Calculations on the iron antimonide Fe3Sb [P63/mmc] with r2SCAN yield a volume of the conventional unit cell (Z = 2) of 114.9 Å³.
Calculations on delafossite copper scandium oxide [R-3m] with optB88-vdW yield a conventional cell volume (hexagonal axes) of 155.5 Å³, a number of formula units Z of 3 and a volume per atom of 12.96 Å³.
Calculations on the scandium vanadium oxide Sc6VO12 [R-3] with r2SCAN yield a volume of the conventional unit cell (hexagonal axes) of 628.7 Å³ and a number of formula units Z of 3.
With r2SCAN, we obtain for intermetallic TiNi2Zn [Fm-3m] a conventional cell volume (Z = 4) of 196.3 Å³.
Calculations on Fe5Sn [P-3m1] with PET-OMat-S (machine-learned potential) yield a volume of the unit cell (6 atoms) of 78.15 Å³ and a volume per atom of 13.02 Å³.
Calculations on the cesium rhodium palladium telluride Cs6RhPd23Te12 [Immm] with r2SCAN yield a volume of the unit cell (84 atoms) of 2157 Å³.
Calculations on DyPt2Si2 [P4/nmm] with CHGNet 0.3.0 (machine-learned potential) yield a unit-cell volume of 174.0 Å³ and a number of atoms in the cell of 10.
Calculations on intermetallic Li3Ni4Zn5Ga4 [P-43m] with r2SCAN yield a volume of the conventional unit cell (16 atoms) of 198.7 Å³.
With SG4, we obtain for V12As3P [Fm-3] a unit cell volume of 806.2 Å³ and a number of formula units Z of 4.
With PET-MAD-S 1.6+D3(BJ) (machine-learned potential), we obtain for the hafnium zirconium rhodium arsenide HfZrRh2As2 [R3m] a unit cell volume (hexagonal axes) of 330.4 Å³ and a number of formula units Z of 3.
With GFN1-xTB (tight binding), we obtain for In4P2AsSb [R3m] a cell volume V (hexagonal axes, 24 atoms) of 687.4 Å³ and a volume per atom of 28.64 Å³.
With OFR2, we obtain for intermetallic Hf6CrSnPb [P-6] a volume of the unit cell (9 atoms) of 186.7 Å³.
With rev-vdW-DF2, we obtain for barium triselenide [Cmcm] a cell volume V of 543.5 Å³ and a number of formula units Z of 4.
With TM, we obtain for Ga2SiTe [I-42d] a unit-cell volume (16 atoms) of 404.0 Å³ and a volume per atom of 25.25 Å³.
Calculations on the potassium calcium tin selenide K2CaSnSe4 [P2/m] with PET-MAD-S 1.6 (machine-learned potential) yield a conventional cell volume of 229.4 Å³, a number of formula units Z of 1 and a volume per atom of 28.68 Å³.
Calculations on Sr2CuSeO6 [I4/m] with PBEsol yield a unit cell volume of 233.8 Å³ and a number of formula units Z of 2.
Calculations on Cd2Hg2STe3 [R3m] with optB88-vdW yield a volume of the unit cell (hexagonal axes) of 827.7 Å³, a number of formula units Z of 3 and a volume per atom of 34.49 Å³.
Calculations on the cesium lithium fluoride Cs3LiF4 [Pm-3m] with PET-OMAD-S (machine-learned potential) yield a unit cell volume of 190.6 Å³, a number of formula units Z of 1 and a volume per atom of 23.83 Å³.
Calculations on 1T-platinum(IV) sulfide with LDA (remark: doubtful: it relaxed to a cell whose proportions differ from the given one's by over 8%) yield a unit cell volume (3 atoms) of 49.53 Å³ and a volume per atom of 16.51 Å³.
Calculations on the sodium silver indium sulfide NaAgIn2S4 [I-4] with HSE06 yield a volume of the unit cell of 413.0 Å³ and a number of formula units Z of 2.
Calculations on intermetallic BaMg2Pt2 [I4/mmm] with r2SCAN yield a unit cell volume of 227.4 Å³ and a number of formula units Z of 2.
Calculations on zinc-blende InP [F-43m] with PBE yield a cell volume V of 211.7 Å³, a number of atoms in the cell of 8 and a volume per atom of 26.46 Å³.
With PBE, we obtain for wurtzite gallium(III) antimonide [P63mc] a cell volume of 120.1 Å³ and a number of atoms in the cell of 4.
With r2SCAN, we obtain for intermetallic Fe2Pd9Bi [P4/mmm] a unit cell volume (Z = 1) of 184.2 Å³ and a volume per atom of 15.35 Å³.
With r²SCAN+rVV10, we obtain for cadmium diphosphide [R3m] a volume of the conventional unit cell (hexagonal axes) of 194.2 Å³, a number of atoms in the cell of 9 and a volume per atom of 21.58 Å³.
With optB86b-vdW, we obtain for GeMo2SiSb2 [P-4m2] a volume of the unit cell (6 atoms) of 108.0 Å³.
With PET-OMat-S (machine-learned potential), we obtain for KCd4P3 [R-3m] a unit-cell volume (hexagonal axes) of 606.6 Å³ and a number of formula units Z of 3.
Calculations on Hg4TeSO8 [P2] with r²SCAN+D3(BJ) yield a volume of the conventional unit cell (14 atoms) of 249.8 Å³.
With PBE, we obtain for intermetallic NiPd2In [F-43m] a cell volume V of 250.2 Å³, a number of formula units Z of 4 and a volume per atom of 15.64 Å³.
With LDA, we obtain for CoAsO4 [C2/m] a volume of the unit cell of 120.2 Å³ and a number of formula units Z of 2.
Calculations on Ca2ScAg3 [P4/mmm] with GAM yield a unit-cell volume of 152.8 Å³, a number of formula units Z of 1 and a volume per atom of 25.46 Å³.
Calculations on Gd3PtGe2 [Pnma] with PBE+U yield a cell volume V of 586.1 Å³ and a number of atoms in the cell of 24.